Calculated properties

## CoPt2PdSi4 [Pm, no. 6]
DFT (PBEsol) results
electronic density of states near the Fermi level (within about 0.2 eV): 0.266 states/eV per atom

## RbK(OH)2 [I4/m, no. 87]
DFT (r2SCAN) results
m_e* (DOS): 0.43 m₀
N_C (300 K): 7.1e+18 cm⁻³
ΔE to next CB: 1.89 eV
valence-band hole effective mass: 13 m₀
valence-band density-of-states effective mass: 13 m₀
effective density of states in the valence band at 300 K: 1.2e+21 cm⁻³

## Mg2Mo3O8 [P63mc]
r2SCAN+U results
clamped-ion dielectric permittivity ε(∞): 5.53
ionic contribution to the dielectric constant: 5.81
refractive index: 2.35
optical anisotropy Δn: 0.642
sub-bandgap reflectance: 0.163
electronic dipole polarizability: 20.5 Å³ per formula unit

## B20 nickel monosilicide, Be dopant on a Si site (Be_Si), dopant: Be, 6.25%
DFT (r2SCAN) results
electronic density of states near the Fermi level (within about 0.4 eV): 0.285 states/eV per atom

## YMgAu2Ga2 [P-3m1, no. 164]
DFT (r2SCAN) results
K_0: 94 GPa

## Ra2VS4 [P21/m]
r2SCAN+rVV10 results
CBM effective mass: 5.10 m₀

## RhPd2AgIn4 [R-3m]
DFT (r2SCAN) results
L* (CIELAB colour): 76
CIELAB a*: 4
CIE 1976 b* coordinate: 6
chroma C*: 8

## NdRuGe [P4/nmm, no. 129]
DFT (r2SCAN) results
intensity reflection coefficient at 450 nm: 45 %
intensity reflection coefficient at 550 nm: 49 %
intensity reflection coefficient at 633 nm: 44 %
intensity reflection coefficient at 650 nm: 43 %

## rhombohedral calcium cyanamide (01-12) on top of orthorhombic zirconia(100)
r2SCAN+rVV10 with HSE06 band edges results
valence band step from ZrO2 to CaCN2: 1.73 eV
conduction band step from ZrO2 to CaCN2: 1.08 eV

## C18H16FNO [P2_1, no. 4]
r2SCAN+rVV10 results
unsigned quadrupole coupling constant (QCC) of N: 6.65 MHz
highest zero-field quadrupole resonance frequency of the N nuclei: 6.15 MHz
electric field gradient V_zz at F: 27.4 ×10²¹ V/m²
EFG asymmetry parameter η at the F site: 0.17

## TlMo3Te3 [P6_3/m, no. 176]
r2SCAN+rVV10 results
calculated E_gap with SO coupling: 0.00 eV

## La6PdAu2C [P21/c]
DFT (r2SCAN) results
occupation n_5d per Au atom: 9.5
DOS-weighted average of E − E_F over occupied Au 5d states: -4.91 eV
occupation n_2p per C atom: 3.1
DOS-weighted average of E − E_F over occupied C 2p states: -1.86 eV

## FeScO2Br2 [Pmm2, no. 25]
r2SCAN+U+rVV10 results
energy above the convex hull: 30 meV per atom
mass density: 4.24 g/cm³

## BaSr7Cu2Co6O24 [Amm2, no. 38]
r2SCAN+U results
magnetisation μ_0M: 0.43 T
spin polarization P at the Fermi energy: -29 %

## ScPo [P63/mmc]
DFT (PBEsol) results
formation energy from the elements: -0.9 eV per atom

## Ni3Te4 [Fd-3m, no. 227]
DFT (r2SCAN) results
electric field gradient V_zz at Te: -2.51 ×10²¹ V/m²
EFG asymmetry parameter η at the Te site: 0.00

## rutile tin dioxide [P4_2/mnm, no. 136], uniaxial strain ∥ [110]: +1.6%, transverse dimensions constant
BEEF-vdW results
min. optical phonon freq. at Γ (imag. as negative): 118.0 cm^-1

## KGd(CO3)2 [C2/c, no. 15]
DFT (r2SCAN) results
K_0: 57 GPa

## Ca2S [R-3m, no. 166]
r2SCAN+rVV10 results
mean Bader charge on sulfur atoms: -1.58 e

## Sr2Pd4In3Ge [P-4m2]
DFT (r2SCAN) results
electric field gradient V_zz at Sr: 0.40 ×10²¹ V/m²
EFG asymmetry parameter η at the Sr site: 0.24
unsigned quadrupole coupling constant (QCC) of Sr: 2.92 MHz
highest zero-field quadrupole resonance frequency of the Sr nuclei: 0.484 MHz
electric field gradient V_zz at Ge: -3.55 ×10²¹ V/m²
EFG asymmetry parameter η at the Ge site: 0.00

## ScHf2Zr3N6 [C2/m, no. 12]
DFT (r2SCAN) results
unscreened free-electron (Drude) plasma energy: 6.54 eV
lowest principal unscreened plasma frequency: 5.72 eV
lowest-energy plasmon: 3.03 eV
width Δ(ħω) of the transparency band above the plasmon: 0.11 eV
−Re(ε)/Im(ε) at a wavelength of 633 nm: 6.0
fraction of incident sunlight absorbed by an opaque specimen: 16 %

## MnO(SeO4) [C2/c, no. 15], at 600 kelvin
r2SCAN+U results
cubic anharmonicity of the forces at classical thermal amplitudes as a percentage of the harmonic term: 22
percentage contribution of four-phonon processes to the scattering of heat-carrying phonons: 17
percent of lattice heat conduction due to interband phonon tunneling: 13

## Rb2PaNp3O12 [P1, no. 1]
DFT (r2SCAN) results
CBM effective mass: 6.40 m₀

## Sc2AgAu3 [P4mm]
DFT (r2SCAN) results
unscreened free-electron (Drude) plasma energy: 4.25 eV
lowest principal unscreened plasma frequency: 3.47 eV
lowest-energy plasmon: 11.29 eV
fraction of incident sunlight absorbed by an opaque specimen: 51 %
visible light transmittance of a 10 nm film: 22 %
hyperbolic spectral bandwidth Δ(ħω): 0.00 eV